Computed values

monoclinic Cd2 O6 Pt1 Pu1 (C2/m) was studied in r2SCAN, where its abs(m_spin) on Pu (SOC) equals 1.90 μ_B.
tetragonal Ba2 Ca3 Cu4 O12 Tl2 (I4/mmm) was studied in r2SCAN, where its abs(m_spin) on Cu (SOC) equals 0.45 μ_B.
Within r2SCAN, hexagonal Al2 Ba5 Cl1 In2 Ir1 O13 (P6₃/mmc) is found to have an abs(m_spin) on Ir (SOC) of 0.79 μ_B.
Within r2SCAN, double perovskite La₂NiIrO₆ is found to have an abs(m_spin) on Ni (SOC) of 1.62 μ_B.
tetragonal Co1 Ga2 Mn1 Pt2 Ti2 (P4̄m2) was studied in r2SCAN, where its abs(m_spin) on Ti (SOC) equals 0.26 μ_B, its abs(m_spin) on Mn (SOC) equals 3.43 μ_B, its abs(m_spin) on Co (SOC) equals 1.71 μ_B and its net spin magnetic moment including spin–orbit interaction equals 1.28 μB per formula unit.
Within r2SCAN+rVV10, rhombohedral Hf1 Np3 Rb4 S8 (R3̄m) is found to have an abs(m_spin) on Np (SOC) of 3.51 μ_B and an abs(m_spin) on Hf (SOC) of 0.23 μ_B.
Within r2SCAN, tetragonal Am1 C1 Mo2 Si2 (P4/mmm) is found to have an abs(m_spin) on Am (SOC) of 5.74 μ_B and a net spin magnetic moment including spin–orbit interaction of 5.92 μB per formula unit.
rhombohedral Ce3 Hf1 K3 S8 (R3̄m) was studied in r2SCAN+rVV10, where its abs(m_spin) on Ce (SOC) equals 0.98 μ_B and its net spin magnetic moment including spin–orbit interaction equals 0.99 μB per formula unit.
Within r2SCAN, tetragonal B2 Ir5 Mg2 Ru1 (P4/mbm) is found to have an abs(m_spin) on Ru (SOC) of 1.40 μ_B.
monoclinic Cr1 N8 Na4 Np3 (C2/m) was studied in r2SCAN, where its abs(m_spin) on Cr (SOC) equals 2.51 μ_B, its abs(m_spin) on N (SOC) equals 0.13 μ_B and its net spin magnetic moment including spin–orbit interaction equals 6.68 μB per formula unit.
Rb4Sc3PuTe8 (R-3m) was studied in r2SCAN+rVV10, where its abs(m_spin) on Pu (SOC) equals 4.75 μ_B.
Within r2SCAN, tetragonal Mn1 U6 (I4/mcm) is found to have an abs(m_spin) on Mn (SOC) of 1.60 μ_B and a net spin magnetic moment including spin–orbit interaction of 1.45 μB per formula unit.